Compound; Space group; Method; Remark; Result
YbFe2O4; R-3m; RPBE; -; total spin moment 0.49 μB/formula unit
cubic perovskite O3PbV; -; PW91; doubtful; total spin moment 0.90 μB/formula unit
BrCuLaO7Ta2; P4/mmm, no. 123; r2SCAN meta-GGA; -; magnetic moment per formula unit 0.00 μB
L12-ordered CoNi3; -; HSE06 hybrid DFT; -; total magnetic moment 4.32 μB/formula unit
AlBrTe; Pnnm, no. 58; r²SCAN+rVV10; -; total magnetic moment 0.00 μB/formula unit
Fe4O16Rh3ScZn4; C2/m, no. 12; HSE06 hybrid DFT; -; total spin moment 0.00 μB/formula unit
CoCrI6; C2/c, no. 15; r²SCAN+U+rVV10; -; total magnetic moment 5.00 μB/formula unit
YbY2O4Cl; P4/mmm; r2SCAN meta-GGA; -; magnetic moment per formula unit 0.00 μB